Computed values

rubidium aluminum telluride RbAlTe2 (No. 140) by SG4 -> cell volume 526.8 Å³, number of formula units Z 4
Cs3PS3 (No. 160) by AM05 -> cell volume (hexagonal axes) 769.8 Å³, number of formula units Z 3, volume per atom 36.66 Å³
HgCd4STe4 (No. 160) by DFT (r2SCAN) -> cell volume (hexagonal axes) 996.0 Å³, number of atoms in the cell 30, volume per atom 33.20 Å³
NaCl-type barium telluride by DFT (PBEsol) -> cell volume (Z = 4) 335.9 Å³
InBrF2 (No. 12) by HSE06+D3 -> cell volume 331.2 Å³, number of formula units Z 4
TaNbN2 (P3m1) by DFT (r2SCAN) -> cell volume 156.7 Å³, number of formula units Z 3
Gd-211 (Gd211) by B3LYP -> cell volume (36 atoms) 528.1 Å³, volume per atom 14.67 Å³
NaLiCl2 (P4/mmm) by DFT (LDA) -> cell volume 73.55 Å³, number of formula units Z 1